Compound & Space group & Method & Result \\
\hline
orthorhombic intermetallic ScMgGaSn & Pmmm & DFT (r2SCAN) & interband contribution to ε2 at 3 eV 12; interband contribution to ε2 at 5 eV 9.8 \\
cubic intermetallic TaMn4Al & F-43m & DFT (r2SCAN) & interband contribution to ε2 at 0.5 eV 92; interband contribution to ε2 at 0.75 eV 49; interband contribution to ε2 at 1 eV 47; interband contribution to ε2 at 1.25 eV 47; interband contribution to ε2 at 1.5 eV 41; interband contribution to ε2 at 2 eV 31 \\
SrPdZn4 & Pmma & DFT (r2SCAN) & interband contribution to ε2 at 3 eV 7.5; interband contribution to ε2 at 5 eV 4.2 \\
hexagonal intermetallic Sc8RhGa3 & P63mc & DFT (r2SCAN) & interband contribution to ε2 at 0.5 eV 65; interband contribution to ε2 at 0.75 eV 39; interband contribution to ε2 at 1 eV 28; interband contribution to ε2 at 1.25 eV 36; interband contribution to ε2 at 1.5 eV 32; interband contribution to ε2 at 2 eV 20 \\
tetragonal scandium platinum gallium silicide Sc2Pt4GaSi3 & P-4m2 & DFT (r2SCAN) & interband contribution to ε2 at 3 eV 14; interband contribution to ε2 at 5 eV 7.6 \\
Nb6OsPt & Pm-3 & DFT (r2SCAN) & interband contribution to ε2 at 3 eV 20; interband contribution to ε2 at 5 eV 13 \\
tetragonal lanthanum scandium iridium antimonide La2ScIr4Sb3 & P-4m2 & DFT (r2SCAN) & interband contribution to ε2 at 3 eV 15; interband contribution to ε2 at 5 eV 11 \\
tetragonal intermetallic LaPtCuGa2 & P4/nmm & DFT (r2SCAN) & interband contribution to ε2 at 0.5 eV 87; interband contribution to ε2 at 0.75 eV 46; interband contribution to ε2 at 1 eV 30; interband contribution to ε2 at 1.25 eV 22; interband contribution to ε2 at 1.5 eV 23; interband contribution to ε2 at 2 eV 17 \\